Computed values

Crystal, Space group, Functional, Remark, Net moment per formula unit [μB]
Hf₂N₄VZr, #99, DFT-PBEsol, not the ground state, 1.09
FeNi2Ga, P4/mmm, DFT-HSE06, -, 3.97
Bi₇Ca₁₂GaGe₁₂O₄₈, #148, r2SCANh, -, 0.00
FeIrRu, #44, DFT-r2SCAN, -, 0.00
AuGaMn, #194, DFT (LDA), other calculations of this phase find no net moment, 3.29
Ta2N3, Cmcm, DFT-r2SCAN, -, 0.00
CoFe, Pmma, DFT-PBEsol, not the ground state, 0.94
Cu₂InRh₃, #123, HSE12s, another spin order may be lower, 1.14